Computed values

Compound  Symmetry  Functional  Result
ZnAlC  F-43m  PBE+D3  unit cell volume 146.0 Å³; number of atoms in the cell 12
Ag2La3  Fmmm  BEEF-vdW  unit cell volume 610.6 Å³; number of formula units Z 4
ZnNa2SiSe4  I-42m  r²SCAN+D3(BJ)  unit-cell volume (16 atoms) 351.6 Å³
Hf2B3  Cmcm  r²SCAN+rVV10  volume of the conventional unit cell 220.4 Å³; number of atoms in the cell 20
Sn2Ge2SeS2Te  Pm  rev-vdW-DF2  volume of the conventional unit cell 207.3 Å³; number of atoms in the cell 8
BaLiAs  P-6m2  DFT-r2SCAN  unit cell volume 81.41 Å³; number of formula units Z 1
Ca3Ti2O7  I4/mmm  DFT-r2SCAN  cell volume V 287.5 Å³; number of atoms in the cell 24
CsBrCl2  R-3m  DFT (LDA)  cell volume (hexagonal axes, 12 atoms) 347.7 Å³; volume per atom 28.97 Å³
RhTeCl  Pmmn  r²SCAN+D4  cell volume (6 atoms) 140.5 Å³; volume per atom 23.41 Å³
ZrSe  Cmcm  r²SCAN-L  unit-cell volume 160.7 Å³; number of formula units Z 4
Mn3CuPo4  I-42m  DFT-r2SCAN  unit cell volume (16 atoms) 524.6 Å³
CdGeAs2  P-4m2  DFT-PBEsol  cell volume 100.9 Å³; number of formula units Z 1
Ni3Hf5  P4/mmm  BEEF-vdW  unit cell volume (8 atoms) 141.6 Å³
HfSi5Ge6  P3m1  DFT-PBE  cell volume (Z = 1) 278.2 Å³
GaIn3O6  R3  r²SCAN+D3(BJ)-ATM  unit cell volume (hexagonal axes) 354.7 Å³; number of formula units Z 3
MgRuGa  Pmmm  PET-OMat-S (machine-learned potential)  cell volume 55.66 Å³; number of atoms in the cell 3; volume per atom 18.55 Å³
SnSiGe2  P-4m2  LAK  cell volume V 103.9 Å³; number of formula units Z 1
TaW  P2/m  DFT-r2SCAN  volume of the unit cell (8 atoms) 134.5 Å³; volume per atom 16.81 Å³
PtCoSi2  Pmc21  PET-OMat-S (machine-learned potential)  cell volume V (8 atoms) 107.6 Å³
HfPt2Cu  Pmmn  DFT-r2SCAN  unit cell volume (Z = 2) 123.6 Å³; volume per atom 15.45 Å³
LaZnTl  P63/mmc  DFT-PBE  cell volume (Z = 2) 161.0 Å³
Sc8Se6TeS5  P2/m  r²SCAN+D3(BJ)  unit-cell volume 468.3 Å³; number of formula units Z 1
ordered Mg0.75Cd0.25O  Pm-3m  revPBE  cell volume 90.24 Å³; number of atoms in the cell 8
Ru2SrBaO6  Imm2  AM05  unit cell volume 248.1 Å³; number of atoms in the cell 20; volume per atom 12.41 Å³
Zn4SiGe3O12  P-1  DFT-PBEsol  unit cell volume (20 atoms) 181.9 Å³
AlKS2  C2  PET-MAD-S 1.6 (machine-learned potential)  unit cell volume (16 atoms) 485.3 Å³
CoSbS  P213  PET-OMAD-S (machine-learned potential)  volume of the conventional unit cell (12 atoms) 191.0 Å³
MoTa2HfC4  R3m  DFT-r2SCAN  cell volume (hexagonal axes, 24 atoms) 269.4 Å³
PbBi2Ca  P4/mmm  PET-OMat-S (machine-learned potential)  cell volume V (4 atoms) 125.0 Å³
CuRhRuNb  Pmmm  SCAN  unit cell volume (Z = 1) 55.42 Å³
In2NAs  P-4m2  SevenNet-l3i5 (machine-learned potential)  cell volume V (4 atoms) 86.13 Å³
LuRe2Si2  I4/mmm  DFT-r2SCAN  cell volume (10 atoms) 166.1 Å³